Mg$_{3}$B$_{2}$N$_{4}$ [Ccce] by DFT (r2SCAN) → density 1.93 g/cm³, energy above competing phases 44 meV/atom, cohesive energy 5.16 eV/atom
SrNiSn [P21/c] by DFT (r2SCAN) → density 5.89 g/cm³, energy above competing phases 40 meV/atom, cohesive energy 3.73 eV/atom, states at Fermi level 0.32 per eV per atom
chalcopyrite GaAgS$_{2}$ [I-42d] by DFT (PBE) → density 4.53 g/cm³, energy above competing phases -73 meV/atom, cohesive energy 3.34 eV/atom [lab value: density = 4.701 g/cm³ (tetragonal, single crystal)]
Ba5Mn2Sn2Te3 [I4/mmm] by DFT (r2SCAN) → density 5.13 g/cm³, energy above competing phases 37 meV/atom, cohesive energy 3.80 eV/atom, states at Fermi level 0.08 per eV per atom